First-principles data

1. Cu₃Cd₂Zn₂Al₃Te₈Se₂ (space group P1): r²SCAN unit cell volume 555.8 Å³, number of formula units Z 1
2. CaPtSi (space group P213): SevenNet-0 (machine-learned potential) unit cell volume 260.6 Å³, number of atoms in the cell 12
3. Ag: r²SCAN unit-cell volume (4 atoms) 69.11 Å³
4. tetragonal LaOCl: r2SCAN+D4 unit-cell volume (Z = 2) 116.7 Å³
5. Al₃BN₂P₂ (space group P4̄m2): LDA volume of the unit cell (Z = 1) 100.9 Å³, volume per atom 12.61 Å³
6. BaSrTiNbO₆ (space group F4̄3m): MACE-MPA-0 (machine-learned potential) unit-cell volume (40 atoms) 535.1 Å³
7. C₁₈H₁₇BrO₂S (space group P1̄): r2SCAN+rVV10 unit cell volume 762.1 Å³, number of formula units Z 2, volume per atom 9.770 Å³
8. VW (space group Pm-3m): r²SCAN unit cell volume (Z = 1) 28.82 Å³, volume per atom 14.41 Å³
9. Sc₂ZrCu₃ (space group P4/mmm): r²SCAN unit-cell volume (6 atoms) 102.3 Å³
10. Mg₂GeP₂Se (space group I4̄m2): r2SCAN+rVV10 cell volume (Z = 2) 277.0 Å³
11. Ba2FeN2 (space group C2/m): r²SCAN unit-cell volume 423.0 Å³, number of atoms in the cell 20, volume per atom 21.15 Å³
12. Sr₂Ga₂O₅ (space group C2/m): PET-OMat-S (machine-learned potential) volume of the unit cell (Z = 2) 253.6 Å³
13. Y₂FeIrSi₂ (space group P4̄m2): r²SCAN unit-cell volume 110.3 Å³, number of atoms in the cell 6
14. ordered MoIn₀.₅Ga₀.₅O₄ (space group Imm2): MACE-MPA-0 (machine-learned potential) unit cell volume (24 atoms) 285.7 Å³
15. SiNF (space group Pca21): r2SCAN+D4 unit cell volume (12 atoms) 136.9 Å³
16. W₅Ge₃ (space group I4/mcm): r²SCAN unit cell volume (Z = 4) 490.9 Å³